First-principles data

1. Zr4Co7Ge6 (Im-3m): DFT-r2SCAN magnetic moment 0.06 Bohr magnetons per atom
2. Cu2AlBiO6 (R3): DFT (LDA) magnetic moment 0.00 Bohr magnetons per atom
3. Li2PbTcCl8 (P-1): r2SCAN+rVV10 magnetic moment 0.00 Bohr magnetons per atom